MACE-MPA-0 (machine-learned potential) run on B2 HgLu finished: volume of the conventional unit cell (Z = 1) = 48.50 Å³, volume per atom = 24.25 Å³
DFT (PBEsol) run on Se₈Sn₂TiW [C2/m] finished: volume of the conventional unit cell (24 atoms) = 588.4 Å³
r2SCAN meta-GGA run on GaIn₂N₃ [I4̄m2] finished: volume of the conventional unit cell = 169.7 Å³, number of atoms in the cell = 12
AM05 run on Ag₃Co [Pm3̄m] finished: volume of the conventional unit cell = 60.85 Å³, number of formula units Z = 1, volume per atom = 15.21 Å³
r2SCAN0 run on BaNd2CuO5 [P4/mbm] finished: volume of the conventional unit cell = 259.7 Å³, number of atoms in the cell = 18, volume per atom = 14.43 Å³
DFT (PBEsol) run on Cd₂Ge₂La [P3̄m1] finished: volume of the conventional unit cell = 120.9 Å³, number of formula units Z = 1
SevenNet-l3i5+D3(BJ) (machine-learned potential) run on Ba₂O₅RbTa [Immm] finished: volume of the conventional unit cell (Z = 2) = 324.5 Å³
r2SCAN+rVV10 run on half-Heusler NiSbSc finished: volume of the conventional unit cell = 222.1 Å³, number of atoms in the cell = 12